First-principles data

[r2SCAN] Sc₅Y₃N₈ (No. 99): cell volume V = 203.5 Å³, number of formula units Z = 1, volume per atom = 12.72 Å³